With r²SCAN+rVV10, we obtain for Br5 Cs4 In1 [No. 79] a mean Bader effective charge QB of Cs of 0.83 e, a mean Bader effective charge QB of In of 0.67 e and a mean Bader effective charge QB of Br of -0.80 e.

With r2SCAN, we obtain for La1 Li1 Pd1 Sn1 [No. 216] a mean Bader effective charge QB of Li of 0.85 e, a mean Bader effective charge QB of La of 1.31 e, a mean Bader effective charge QB of Pd of -1.15 e and a mean Bader effective charge QB of Sn of -1.01 e.

Calculations on NiAs-type RhTe with r2SCAN yield a mean Bader effective charge QB of Rh of -0.17 e and a mean Bader effective charge QB of Te of 0.17 e.

Calculations on Fe1 Ge4 Ni15 [No. 123] with r2SCAN yield a mean Bader effective charge QB of Fe of 0.55 e, a mean Bader effective charge QB of Ni of -0.09 e and a mean Bader effective charge QB of Ge of 0.21 e.